Q: What does r²SCAN give for Ga$_{4}$PtLa (space group Cmcm)?
A: The E$_{hull}$ is 56 meV per atom, the atomisation energy per atom is 4.24 eV/atom, the electronic density of states at the Fermi level N(E$_{F}$) is 0.28 per eV per atom, the unenhanced Sommerfeld coefficient γ is 3.96 mJ/(mol K²), the D$_{calc}$ is 8.76 g/cm³ and the formation energy with SOC is -0.739 eV/atom.

Task: estimate the PBEsol+DMFT result for V$_{2}$Sc (space group I4/mmm).
Answer: Sommerfeld coefficient γ 9.186 mJ/(mol K²)

Task: estimate the r2SCAN+rVV10 result for ThCs$_{5}$Se$_{4}$ (space group C2/m).
Answer: E$_{hull}$ 88 meV per atom, atomisation energy per atom 3.53 eV/atom, electronic density of states at the Fermi level N(E$_{F}$) 0.20 per eV per atom, unenhanced Sommerfeld coefficient γ 4.7 mJ/(mol K²), D$_{calc}$ 4.34 g/cm³ and formation energy with SOC -1.427 eV/atom

Q: What does r²SCAN give for Cd$_{2}$MgO$_{3}$ (space group P$\bar{3}$m1)?
A: The C$_{v}$(50 K) is 21.6 J/(mol K), the C$_{v}$(100 K) is 58.8 J/(mol K), the C$_{v}$(200 K) is 107.4 J/(mol K), the C$_{v}$(298 K) is 127.2 J/(mol K), the C$_{v}$(600 K) is 143.4 J/(mol K) and the C$_{v}$(1000 K) is 147.6 J/(mol K).

Task: estimate the r²SCAN result for Rh$_{4}$Zr$_{3}$ (space group R$\bar{3}$).
Answer: C$_{v}$(50 K) 61.6 J/(mol K), C$_{v}$(100 K) 124.6 J/(mol K), C$_{v}$(200 K) 159.6 J/(mol K), C$_{v}$(298 K) 167.3 J/(mol K), C$_{v}$(600 K) 172.9 J/(mol K) and C$_{v}$(1000 K) 173.6 J/(mol K)

Task: estimate the r²SCAN result for α-GdB$_{3}$O$_{6}$.
Answer: C$_{v}$(50 K) 20 J/(mol K), C$_{v}$(100 K) 55 J/(mol K), C$_{v}$(200 K) 105 J/(mol K), C$_{v}$(298 K) 141 J/(mol K), C$_{v}$(600 K) 202 J/(mol K) and C$_{v}$(1000 K) 229 J/(mol K)

Q: What does r²SCAN give for RhMn$_{4}$Ta$_{5}$ (space group P4/mmm)?
A: The E$_{hull}$ is 56 meV per atom, the atomisation energy per atom is 5.98 eV/atom, the electronic density of states at the Fermi level N(E$_{F}$) is 0.37 per eV per atom, the unenhanced Sommerfeld coefficient γ is 8.7 mJ/(mol K²), the D$_{calc}$ is 14.07 g/cm³ and the formation energy with SOC is -0.175 eV/atom.

Task: estimate the PBEsol+DMFT result for NiPt$_{12}$Re$_{3}$ (space group P4/mmm).
Answer: Sommerfeld coefficient γ 75.89 mJ/(mol K²)

Q: What does PBEsol+DMFT give for GaNi$_{7}$As$_{2}$ (space group I4/mmm) (-1% biaxial strain in the (001) plane)?
A: The Sommerfeld coefficient γ is 11.14 mJ/(mol K²).

Q: What does r²SCAN give for Nb$_{2}$Ti$_{3}$B$_{6}$ (space group Cmmm)?
A: The E$_{hull}$ is 10 meV per atom, the atomisation energy per atom is 6.76 eV/atom, the electronic density of states at the Fermi level N(E$_{F}$) is 0.32 per eV per atom, the unenhanced Sommerfeld coefficient γ is 8.2 mJ/(mol K²) and the D$_{calc}$ is 5.76 g/cm³.

Q: What does r²SCAN give for Pt$_{6}$NiBa$_{2}$Si (space group R$\bar{3}$m)?
A: The E$_{hull}$ is 66 meV per atom, the atomisation energy per atom is 5.43 eV/atom, the electronic density of states at the Fermi level N(E$_{F}$) is 0.39 per eV per atom, the unenhanced Sommerfeld coefficient γ is 9.1 mJ/(mol K²), the D$_{calc}$ is 12.37 g/cm³ and the formation energy with SOC is -0.652 eV/atom.

Task: estimate the r²SCAN result for AlZn$_{2}$Fe (space group I$\bar{4}$m2).
Answer: E$_{hull}$ 48 meV per atom, atomisation energy per atom 2.87 eV/atom, electronic density of states at the Fermi level N(E$_{F}$) 0.27 per eV per atom, unenhanced Sommerfeld coefficient γ 2.56 mJ/(mol K²) and D$_{calc}$ 6.73 g/cm³

Q: What does r²SCAN give for CuPdBaP$_{2}$ (space group I$\bar{4}$m2)?
A: The E$_{hull}$ is 89 meV per atom, the atomisation energy per atom is 4.07 eV/atom, the electronic density of states at the Fermi level N(E$_{F}$) is 0.27 per eV per atom, the unenhanced Sommerfeld coefficient γ is 3.20 mJ/(mol K²) and the D$_{calc}$ is 6.61 g/cm³.

Q: What does PBEsol+DMFT give for IrRhSrGe$_{2}$ (space group I$\bar{4}$m2) (+1.5% biaxial strain in the (110) plane)?
A: The Sommerfeld coefficient γ is 3.075 mJ/(mol K²).

Q: What does PBEsol+DMFT give for AlCuCo (space group I4mm)?
A: The Sommerfeld coefficient γ is 4.056 mJ/(mol K²).

Q: What does r²SCAN give for TiNb2Ir9 (space group P-3m1)?
A: The coefficient of linear expansion at 300 K averaged over the three principal axes is 6.277 ×10⁻⁶ K⁻¹, the thermodynamic Grüneisen parameter γ$_{th}$ at 300 K is 2.328, the constant-pressure heat capacity (Cp) at 300 K is 291.4 J/(mol K) and the 298.15 K entropy is 398.2 J/(mol K).

Task: estimate the r²SCAN result for La3Mg3In8 (space group Immm).
Answer: E$_{hull}$ 5 meV per atom, atomisation energy per atom 3.09 eV/atom, electronic density of states at the Fermi level N(E$_{F}$) 0.37 per eV per atom, unenhanced Sommerfeld coefficient γ 12.0 mJ/(mol K²) and D$_{calc}$ 6.35 g/cm³

Q: What does r²SCAN give for Ni$_{3}$La$_{2}$Si$_{2}$ (space group P2$_{1}$/c)?
A: The E$_{hull}$ is 0.0 meV per atom, the atomisation energy per atom is 5.16 eV/atom, the electronic density of states at the Fermi level N(E$_{F}$) is 0.55 per eV per atom, the unenhanced Sommerfeld coefficient γ is 9.10 mJ/(mol K²) and the D$_{calc}$ is 6.52 g/cm³.

Q: What does PBEsol+DMFT give for AlFe$_{2}$Si (space group Fm$\bar{3}$m)?
A: The Sommerfeld coefficient γ is 11.496 mJ/(mol K²).

Q: What does r²SCAN give for AuHfSc$_{2}$N (space group P4/mmm)?
A: The E$_{hull}$ is 35 meV per atom, the atomisation energy per atom is 5.75 eV/atom, the electronic density of states at the Fermi level N(E$_{F}$) is 0.41 per eV per atom, the unenhanced Sommerfeld coefficient γ is 4.80 mJ/(mol K²), the D$_{calc}$ is 9.51 g/cm³ and the formation energy with SOC is -1.251 eV/atom.

Task: estimate the r²SCAN result for zinc-blende CdTe.
Answer: coefficient of linear expansion at 300 K averaged over the three principal axes 5.856 ×10⁻⁶ K⁻¹, thermodynamic Grüneisen parameter γ$_{th}$ at 300 K 0.620, constant-pressure heat capacity (Cp) at 300 K 48.90 J/(mol K) and 298.15 K entropy 95.20 J/(mol K)
Experiment gives CdTe (F-43m) a linear thermal expansion coefficient of 4.8 10⁻⁶/K (300 K), a Grüneisen parameter of -0.85 (limit T to 0 K, from thermal data), a heat capacity of 49.2 J/(mol K) (cubic, 300 K) and a standard entropy of 100.4 J/(mol K) (298 K).

Q: What does r²SCAN give for Zn$_{10}$Co$_{2}$Sc (space group Cmcm)?
A: The E$_{hull}$ is 33 meV per atom, the atomisation energy per atom is 2.31 eV/atom, the electronic density of states at the Fermi level N(E$_{F}$) is 0.52 per eV per atom, the unenhanced Sommerfeld coefficient γ is 16.0 mJ/(mol K²) and the D$_{calc}$ is 7.40 g/cm³.

Q: What does PBEsol+DMFT give for ordered Hf$_{0.75}$Ti$_{0.25}$Fe$_{2}$ (space group R3m)?
A: The Sommerfeld coefficient γ is 26.694 mJ/(mol K²).

Task: estimate the r2SCAN+rVV10, harmonic, at constant volume result for CdMg$_{2}$SeS$_{2}$ (space group Cmc2$_{1}$).
Answer: constant-volume heat capacity at 298 K (r2SCAN, harmonic approximation) 135.6 J/(mol K)

Task: estimate the r2SCAN+rVV10 result for glassy Si$_{0.87}$Al$_{0.13}$O$_{0.18}$N$_{1.17}$ (remark: a learned potential made the glass).
Answer: vibrational entropy S$_{vib}$ at 300 K 1.24 k_B per atom and zero-point energy 109 meV per atom

Q: What does r2SCAN+rVV10 give for IrPt$_{2}$S$_{6}$ (space group C2/m)?
A: The E$_{hull}$ is 83 meV per atom, the atomisation energy per atom is 4.65 eV/atom, the electronic density of states at the Fermi level N(E$_{F}$) is 0.45 per eV per atom, the unenhanced Sommerfeld coefficient γ is 9.45 mJ/(mol K²), the D$_{calc}$ is 7.46 g/cm³ and the formation energy with SOC is -0.398 eV/atom.

Q: What does r²SCAN give for AlZnPd$_{4}$Hf$_{2}$ (space group P$\bar{3}$m1)?
A: The E$_{hull}$ is 33 meV per atom, the atomisation energy per atom is 5.02 eV/atom, the electronic density of states at the Fermi level N(E$_{F}$) is 0.58 per eV per atom, the unenhanced Sommerfeld coefficient γ is 10.96 mJ/(mol K²), the D$_{calc}$ is 10.83 g/cm³ and the formation energy with SOC is -0.747 eV/atom.

Task: estimate the r2SCAN+rVV10 result for SrYAgTe3 (space group Pnma).
Answer: phonon entropy S$_{ph}$(50 K) 49.2 J/(mol K), phonon entropy S$_{ph}$(100 K) 121.2 J/(mol K), phonon entropy S$_{ph}$(200 K) 214.2 J/(mol K), phonon entropy S$_{ph}$(298 K) 272.4 J/(mol K), phonon entropy S$_{ph}$(600 K) 375.6 J/(mol K) and phonon entropy S$_{ph}$(1000 K) 451.8 J/(mol K)

Task: estimate the r²SCAN result for Mg3PdAu2 (space group P4/mmm).
Answer: E$_{hull}$ 2 meV per atom, atomisation energy per atom 3.33 eV/atom, electronic density of states at the Fermi level N(E$_{F}$) 0.30 per eV per atom, unenhanced Sommerfeld coefficient γ 4.20 mJ/(mol K²), D$_{calc}$ 9.39 g/cm³ and formation energy with SOC -0.652 eV/atom

Q: What does PBEsol+DMFT give for RhMnTiHf (space group P4mm)?
A: The Sommerfeld coefficient γ is 2.320 mJ/(mol K²).

Task: estimate the PBEsol+DMFT result for Mo2GaSi (space group P63/mmc).
Answer: Sommerfeld coefficient γ 6.364 mJ/(mol K²)

Q: What does PBEsol+DMFT give for Fe$_{3}$Ta$_{2}$Nb (space group P4/mmm)?
A: The Sommerfeld coefficient γ is 58.152 mJ/(mol K²).